Computed values

Calculations on Sn2Zn2La in I4/mmm, No. 139 with PBEsol, harmonic, at constant volume yield a vibrational heat capacity at 298 K from PBEsol harmonic phonon calculations of 121.0 J/(mol K).

With GGA-PBEsol, we obtain for 2H-ZnS (5 GPa) a lowest zone-center optical phonon frequency (negative if imaginary) of 63.20 cm^-1, a directionally averaged linear coefficient of thermal expansion (CTE) at 300 K of 3.713 10⁻⁶/K, an in-plane (⊥ c) coefficient of linear thermal expansion at 300 K of 3.943 10⁻⁶/K, a linear thermal expansivity along c at 300 K of 3.254 10⁻⁶/K, a mean Gruneisen parameter ⟨γ⟩ (300 K) of 0.551 and an isobaric heat capacity at 300 K of 44.32 J/(mol K). In the lab, ZnS (phase not stated) at ambient pressure shows a Grüneisen parameter of 0.63 (298 K) and a heat capacity of 46.02 J/(mol K) (298 K). In the lab, ZnS (wurtzite 2H, P63mc) at ambient pressure shows a linear thermal expansion coefficient of 6.2 10⁻⁶/K (298 K, average coefficient).

Calculations on RhAs3 in Im-3 with a learned potential, quasi-harmonic to first order, at constant pressure, on a structure that the potential relaxed and DFT didn't yield a constant-pressure heat capacity at 300 K from a machine-learning potential of 91.6 J/(mol K).

Calculations on cubic SnP with PBEsol, harmonic yield an upper bound over lower bound of the lowest phononic bandgap from DFT-PBEsol (taken as 1 without a gap) of 1, an E_ZPE from PBEsol phonons of 28.9 meV per atom, a vibrational entropy at 298 K (PBEsol) of 70.6 J/(mol K) and a vibrational heat capacity at 298 K from PBEsol harmonic phonon calculations of 47.2 J/(mol K).

Calculations on Ba2NF in R-3m, No. 166 (temperature: 600) with self-consistent phonons (a learned potential corrected by PBEsol, on DFT's structure as the potential relaxed it when warm) yield a SCPH phonon entropy at 600 K using a machine-learned potential corrected to PBEsol of 217.2 J/(mol K) and a lowest dynamically stable temperature from SCPH with a PBEsol-corrected potential of 0.0 K.

Calculations on HgSrO2 in R-3m, No. 166 with GGA-PBEsol yield an entropy at 298.15 K of 125.12 J/(mol K).

Calculations on hcp Ru (3 GPa) with GGA-PBEsol yield an entropy at 298.15 K of 27.04 J/(mol K). In the lab, Ru (hcp, P63/mmc) at ambient pressure shows a standard entropy of 28.53 J/(mol K) (298 K).

With GGA-PBEsol, we obtain for Cd2SrAs2 in C2/m, No. 12 a directionally averaged linear coefficient of thermal expansion (CTE) at 300 K of 14.52 10⁻⁶/K, a mean Gruneisen parameter ⟨γ⟩ (300 K) of 1.435, an isobaric heat capacity at 300 K of 123.25 J/(mol K) and an entropy at 298.15 K of 209.80 J/(mol K).

With a learned potential, harmonic, on a structure that the potential relaxed and DFT didn't, we obtain for Cd2LiBrCl4 in R3m, No. 160 an upper-to-lower edge frequency ratio of the lowest phonon band gap (machine-learning potential, 1 if no gap) of 1.36, a MLIP zero-point energy E_ZPE of 29.8 meV per atom and a S_vib (298 K, MLIP) of 304.0 J/(mol K).

Calculations on Pd2TbP2 in I4/mmm, No. 139 with PBEsol, quasi-harmonic to first order, at constant pressure, with the electrons' part, if any yield an isobaric heat capacity Cp at 300 K (PBEsol) of 120.0 J/(mol K).

Calculations on Bi2Sn3Se6 in C2/m with a learned potential, harmonic, on a structure that the potential relaxed and DFT didn't yield an upper-to-lower edge frequency ratio of the lowest phonon band gap (machine-learning potential, 1 if no gap) of 1, a MLIP zero-point energy E_ZPE of 17.2 meV per atom and a S_vib (298 K, MLIP) of 527 J/(mol K).

With r2SCAN, quasi-harmonic to first order, at constant pressure, with the electrons' part, if any, we obtain for O3-ScNaO2 a heat capacity at constant pressure at 300 K (r2SCAN) of 81.6 J/(mol K).

Calculations on Ru2LaSi2 in Fmmm, No. 69 with PET-OMAD-S (machine-learned potential) yield a directionally averaged linear coefficient of thermal expansion (CTE) at 300 K of 6.894 10⁻⁶/K, a mean Gruneisen parameter ⟨γ⟩ (300 K) of 1.195, an isobaric heat capacity at 300 K of 112.35 J/(mol K) and an entropy at 298.15 K of 141.20 J/(mol K).

With GGA-PBEsol, we obtain for purple plague (Al2Au) a lowest zone-center optical phonon frequency (negative if imaginary) of 229.1 cm^-1, a directionally averaged linear coefficient of thermal expansion (CTE) at 300 K of 10.24 10⁻⁶/K, a mean Gruneisen parameter ⟨γ⟩ (300 K) of 1.665, an isobaric heat capacity at 300 K of 70.08 J/(mol K) and an entropy at 298.15 K of 90.51 J/(mol K).

With PET-OMAD-S (machine-learned potential), we obtain for alpha-cristobalite GeO2 a lowest zone-center optical phonon frequency (negative if imaginary) of 66.23 cm^-1, a directionally averaged linear coefficient of thermal expansion (CTE) at 300 K of 8.663 10⁻⁶/K, a mean Gruneisen parameter ⟨γ⟩ (300 K) of 0.247, an isobaric heat capacity at 300 K of 53.61 J/(mol K) and an entropy at 298.15 K of 60.57 J/(mol K). In experiments on GeO2 (amorphous, fused GeO2), the linear thermal expansion coefficient is 7.6 10⁻⁶/K. In experiments on GeO2 (phase not stated), the heat capacity is 52.11 J/(mol K) (298.15 K) and the standard entropy is 39.7 J/(mol K) (298 K). In experiments on GeO2 (rutile, P42/mnm), the Grüneisen parameter is 1.166 (293 K, thermal, from Hill average bulk modulus, ultrasonic pulse).

Calculations on Mg2Er Laves phase with PBEsol, quasi-harmonic to first order, at constant pressure, with the electrons' part, if any yield an isobaric heat capacity Cp at 300 K (PBEsol) of 74.7 J/(mol K).

With PBEsol, harmonic, we obtain for Yb2O2CN2 in P-3m1, No. 164 a PBEsol highest phonon frequency ω_max of 2033 cm^-1, a largest imaginary phonon frequency from PBEsol (shown as negative, 0 if none) of 0 cm^-1, a softest optical mode frequency at q = 0 in GGA-PBEsol (negative if unstable) of 84 cm^-1 and a vibrational heat capacity at 298 K from PBEsol harmonic phonon calculations of 130.2 J/(mol K).

Calculations on Li2RhIn in F-43m with GGA-PBEsol yield a lowest zone-center optical phonon frequency (negative if imaginary) of 166.1 cm^-1, a directionally averaged linear coefficient of thermal expansion (CTE) at 300 K of 14.31 10⁻⁶/K, a mean Gruneisen parameter ⟨γ⟩ (300 K) of 1.399, an isobaric heat capacity at 300 K of 90.92 J/(mol K) and an entropy at 298.15 K of 115.40 J/(mol K).

Calculations on Fe4SrSb12 in Im-3, No. 204 with PBEsol+DMFT at 600 K with a fixed double counting, paramagnetic yield a gap in the paramagnetic DMFT spectral function of 0.0 eV, a m*/m_band (DMFT) of 1.6, a coefficient of the T-linear electronic heat capacity per formula unit in DMFT of 121.0 mJ/(mol K²), a largest instantaneous local magnetic moment along one axis from DMFT of 1.76 μ_B and a max. long-lived local moment mz (DMFT, PM phase) of 0.7 μ_B. In the lab, Fe4SrSb12 (Im-3) shows a band gap of 0 eV (filled skutterudite, a metal, no gap) and a Sommerfeld coefficient of 87 mJ/(mol K²) (filled skutterudite, C/T extrapolated to 0 K).

With PET-OMAD-S (machine-learned potential), we obtain for TiCu2Al in Fm-3m (at 16 GPa) a lowest zone-center optical phonon frequency (negative if imaginary) of 167.6 cm^-1, a directionally averaged linear coefficient of thermal expansion (CTE) at 300 K of 9.167 10⁻⁶/K, a mean Gruneisen parameter ⟨γ⟩ (300 K) of 1.822, an isobaric heat capacity at 300 K of 90.64 J/(mol K) and an entropy at 298.15 K of 107.88 J/(mol K).

Calculations on Na2HfO3 in Immm with r2SCAN, harmonic yield a ratio of upper to lower edge energy of the lowest-energy phonon gap with the r2SCAN meta-GGA (taken as 1 if gapless) of 1, a r2SCAN ZPE of 58.9 meV per atom, a r2SCAN phonon entropy Sph(298 K) of 123.0 J/(mol K) and a lattice specific heat at 298 K in the harmonic approximation (r2SCAN) of 121.2 J/(mol K).

Calculations on AuNb7 in Im-3m, No. 229 with PET-OMAD-S (machine-learned potential) yield a directionally averaged linear coefficient of thermal expansion (CTE) at 300 K of 8.264 10⁻⁶/K, a mean Gruneisen parameter ⟨γ⟩ (300 K) of 1.777, an isobaric heat capacity at 300 K of 193.84 J/(mol K) and an entropy at 298.15 K of 289.76 J/(mol K).

With PBEsol, harmonic, at constant volume, we obtain for Gd2NiCoO6 in R-3 a vibrational heat capacity at 298 K from PBEsol harmonic phonon calculations of 201 J/(mol K).

Calculations on KLiTe in P4/nmm with GGA-PBEsol yield an entropy at 298.15 K of 114.09 J/(mol K).

With r2SCAN+rVV10, harmonic, we obtain for PdRbCsP2 in Cmcm, No. 63 (element: Rb) a ratio of upper to lower edge energy of the lowest-energy phonon gap with the r2SCAN meta-GGA (taken as 1 if gapless) of 1.44, a r2SCAN ZPE of 27.4 meV per atom, a r2SCAN phonon entropy Sph(298 K) of 208.5 J/(mol K), a Rb phonon band center from r2SCAN of 68 cm^-1, a r²SCAN average force constant of rubidium of 26 N/m and a single-axis r.m.s. atomic displacement √⟨u²⟩ of Rb at T = 0 K (r2SCAN meta-GGA) of 0.0571 Å.

Calculations on W2TaMo in P4/mmm, No. 123 with PET-OMAD-S (machine-learned potential) yield a lowest zone-center optical phonon frequency (negative if imaginary) of 141.9 cm^-1, a directionally averaged linear coefficient of thermal expansion (CTE) at 300 K of 5.203 10⁻⁶/K, an in-plane (⊥ c) coefficient of linear thermal expansion at 300 K of 4.799 10⁻⁶/K, a linear thermal expansivity along c at 300 K of 6.011 10⁻⁶/K, a mean Gruneisen parameter ⟨γ⟩ (300 K) of 1.641 and an isobaric heat capacity at 300 K of 95.36 J/(mol K).

With PET-OMAD-S (machine-learned potential), we obtain for fluorite-type Al2Pt in Fm-3m, No. 225 a lowest zone-center optical phonon frequency (negative if imaginary) of 239.5 cm^-1, a directionally averaged linear coefficient of thermal expansion (CTE) at 300 K of 7.952 10⁻⁶/K, a mean Gruneisen parameter ⟨γ⟩ (300 K) of 1.442, an isobaric heat capacity at 300 K of 68.64 J/(mol K) and an entropy at 298.15 K of 86.52 J/(mol K).

Calculations on ordered Mg0.5Cd0.5Se in P3m1, No. 156 with PET-OMAD-S (machine-learned potential) yield a lowest zone-center optical phonon frequency (negative if imaginary) of 36.27 cm^-1, a directionally averaged linear coefficient of thermal expansion (CTE) at 300 K of 3.292 10⁻⁶/K, an in-plane (⊥ c) coefficient of linear thermal expansion at 300 K of 5.277 10⁻⁶/K, a linear thermal expansivity along c at 300 K of -0.678 10⁻⁶/K, a mean Gruneisen parameter ⟨γ⟩ (300 K) of 0.326 and an isobaric heat capacity at 300 K of 47.24 J/(mol K).

With PBEsol, harmonic, we obtain for InNaS2 in R-3m, No. 166 an upper bound over lower bound of the lowest phononic bandgap from DFT-PBEsol (taken as 1 without a gap) of 1, an E_ZPE from PBEsol phonons of 32.4 meV per atom, a vibrational entropy at 298 K (PBEsol) of 130.4 J/(mol K) and a vibrational heat capacity at 298 K from PBEsol harmonic phonon calculations of 93.2 J/(mol K).

Calculations on PrOBr in P4/nmm, No. 129 (temperature: 300) with self-consistent phonons (a learned potential corrected by r2SCAN+rVV10, on DFT's structure as the potential relaxed it when warm) yield a F_vib(300 K, SCPH, r2SCAN-corrected MLIP) of -9.1 meV per atom, a SCPH vibrational entropy S_vib at 300 K (r2SCAN-corrected potential) of 92.7 J/(mol K), a dynamical stabilization temperature (SCPH, r2SCAN-corrected potential) of 0.0 K and a σ^A (300 K, SCPH, r2SCAN-corrected MLIP, no zero-point motion) of 0.18.

Calculations on SrH2 in Fm-3m with PET-OMAD-S (machine-learned potential) yield a lowest zone-center optical phonon frequency (negative if imaginary) of 631.0 cm^-1, a directionally averaged linear coefficient of thermal expansion (CTE) at 300 K of 14.31 10⁻⁶/K, a mean Gruneisen parameter ⟨γ⟩ (300 K) of 1.107, an isobaric heat capacity at 300 K of 42.57 J/(mol K) and an entropy at 298.15 K of 48.72 J/(mol K). In experiments on SrH2 (Pnma), the heat capacity is 9.61 cal/(mol K) (298.15 K) and the standard entropy is 54 J/(mol K) (298 K).

Calculations on Cr2Li5H13 in C2/m, No. 12 with PET-OMat, harmonic (on a structure that the potential relaxed and DFT didn't) yield an upper-to-lower edge frequency ratio of the lowest phonon band gap (machine-learning potential, 1 if no gap) of 1.04, a MLIP zero-point energy E_ZPE of 140.4 meV per atom, a S_vib (298 K, MLIP) of 208 J/(mol K) and a harmonic phonon heat capacity at 298 K calculated with a machine-learned potential of 238 J/(mol K).